Calculations on Ba2Ca2As2O in I4/mmm with r²SCAN+rVV10, harmonic, at constant volume yield a lattice specific heat at 298 K in the harmonic approximation (r2SCAN) of 163.8 J/(mol K).
With r²SCAN, harmonic, at constant volume, we obtain for platinum zinc silicide (PtZnSi) in F-43m a lattice specific heat at 298 K in the harmonic approximation (r2SCAN) of 70.2 J/(mol K).
With r²SCAN, harmonic, at constant volume, we obtain for magnesium rhenium nitride (MgRe2N4) in Pbcn a lattice specific heat at 298 K in the harmonic approximation (r2SCAN) of 115.5 J/(mol K).
With r²SCAN, harmonic, at constant volume, we obtain for barium hafnium nitride (Ba5Hf12N18) in P-31m a lattice specific heat at 298 K in the harmonic approximation (r2SCAN) of 700 J/(mol K).
With r²SCAN, harmonic, at constant volume, we obtain for tungsten gallium boride (WGaB) in Cmcm a lattice specific heat at 298 K in the harmonic approximation (r2SCAN) of 60.9 J/(mol K).
With r²SCAN, harmonic, at constant volume, we obtain for scandium hafnium nitride (Sc5HfN5) in C2/m (element: N) a lattice specific heat at 298 K in the harmonic approximation (r2SCAN) of 212 J/(mol K).
With r²SCAN+rVV10, harmonic, at constant volume, we obtain for SrW4O12 in Im-3m a lattice specific heat at 298 K in the harmonic approximation (r2SCAN) of 316 J/(mol K).
With r²SCAN, harmonic, at constant volume, we obtain for copper tungsten oxide (Cu4W5O17) in P-1 a lattice specific heat at 298 K in the harmonic approximation (r2SCAN) of 491 J/(mol K).
With r²SCAN, harmonic, at constant volume, we obtain for HfCoBe in Pnma a lattice specific heat at 298 K in the harmonic approximation (r2SCAN) of 63.6 J/(mol K).
With r²SCAN, harmonic, at constant volume, we obtain for Y3Te2Se2 in C2/m (element: Y) a lattice specific heat at 298 K in the harmonic approximation (r2SCAN) of 168.7 J/(mol K).
With r²SCAN, harmonic, at constant volume, we obtain for post-perovskite CaPtO3 (element: Ca) a lattice specific heat at 298 K in the harmonic approximation (r2SCAN) of 94.0 J/(mol K).
With r²SCAN, harmonic, at constant volume, we obtain for zirconium tin oxide (ZrSnO4) in P2/c a lattice specific heat at 298 K in the harmonic approximation (r2SCAN) of 112.8 J/(mol K).
With r²SCAN, harmonic, at constant volume, we obtain for Hf2SnC MAX phase in P63/mmc a lattice specific heat at 298 K in the harmonic approximation (r2SCAN) of 86.0 J/(mol K).
Calculations on cesium telluride (Cs2Te2) in Pbam with r²SCAN, harmonic, at constant volume yield a lattice specific heat at 298 K in the harmonic approximation (r2SCAN) of 98.8 J/(mol K).
Calculations on yttrium platinum germanide (Y2Pt3Ge5) in Ibam (element: Y) with r²SCAN, harmonic, at constant volume yield a lattice specific heat at 298 K in the harmonic approximation (r2SCAN) of 238 J/(mol K).
With r²SCAN+rVV10, harmonic, at constant volume, we obtain for TlGaO2(OH)2 in Cm a lattice specific heat at 298 K in the harmonic approximation (r2SCAN) of 124.8 J/(mol K).
Calculations on titanium oxide (TiO2) in C2/m with r²SCAN, harmonic, at constant volume yield a lattice specific heat at 298 K in the harmonic approximation (r2SCAN) of 54.6 J/(mol K). Experimentally, TiO2 (rutile, P42/mnm) has a heat capacity of 55.1 J/(mol K).
Calculations on the Er-Co-Ga compound ErCo3Ga2 in P6/mmm with r²SCAN, harmonic, at constant volume yield a lattice specific heat at 298 K in the harmonic approximation (r2SCAN) of 141.0 J/(mol K).
Calculations on chalcopyrite AgAlS2 with r²SCAN, harmonic, at constant volume yield a lattice specific heat at 298 K in the harmonic approximation (r2SCAN) of 87.6 J/(mol K).
With r²SCAN, harmonic, at constant volume, we obtain for TlSbO4 in P21/c (element: Tl) a lattice specific heat at 298 K in the harmonic approximation (r2SCAN) of 115.2 J/(mol K).
Calculations on A-type La2O3 with r²SCAN, harmonic, at constant volume yield a lattice specific heat at 298 K in the harmonic approximation (r2SCAN) of 107.5 J/(mol K). When it is measured, the heat capacity is 107.3 J/(mol K) (300.3 K).
Calculations on scandium molybdenum oxide (Sc2MoO6) in P4_2/mnm with r²SCAN, harmonic, at constant volume yield a lattice specific heat at 298 K in the harmonic approximation (r2SCAN) of 169.2 J/(mol K).
With r²SCAN, harmonic, at constant volume, we obtain for scandium nickel silicide (ScNi3Si2) in P6/mmm a lattice specific heat at 298 K in the harmonic approximation (r2SCAN) of 132.0 J/(mol K).
Calculations on bismuth aluminum oxide (BiAlO3) in P2_12_12_1 with r²SCAN, harmonic, at constant volume yield a lattice specific heat at 298 K in the harmonic approximation (r2SCAN) of 92.5 J/(mol K).
Calculations on Be2PoTe in I-42d with r²SCAN+rVV10, harmonic, at constant volume yield a lattice specific heat at 298 K in the harmonic approximation (r2SCAN) of 83.6 J/(mol K).
With r²SCAN+rVV10, harmonic, at constant volume, we obtain for aluminum selenide (Al5Se8) in F-43m a lattice specific heat at 298 K in the harmonic approximation (r2SCAN) of 300 J/(mol K).
Calculations on strontium oxide (SrO3) in Aea2 with r²SCAN, harmonic, at constant volume yield a lattice specific heat at 298 K in the harmonic approximation (r2SCAN) of 78.4 J/(mol K).
With r²SCAN, harmonic, at constant volume, we obtain for Sm2GeO5 in P21/c a lattice specific heat at 298 K in the harmonic approximation (r2SCAN) of 155.2 J/(mol K).
With r²SCAN+rVV10, harmonic, at constant volume, we obtain for strontium indium iodide (SrIn2I8) in C2/m a lattice specific heat at 298 K in the harmonic approximation (r2SCAN) of 270 J/(mol K).
With r²SCAN, harmonic, at constant volume, we obtain for titanium tantalum nitride (TiTaN) in P3m1 a lattice specific heat at 298 K in the harmonic approximation (r2SCAN) of 59.7 J/(mol K).
Calculations on MgZr(BO3)2 in R-3 with r²SCAN, harmonic, at constant volume yield a lattice specific heat at 298 K in the harmonic approximation (r2SCAN) of 155 J/(mol K).
Calculations on calcium gallium silicide (Ca2GaSi3) in Imm2 with r²SCAN, harmonic, at constant volume yield a lattice specific heat at 298 K in the harmonic approximation (r2SCAN) of 135.6 J/(mol K).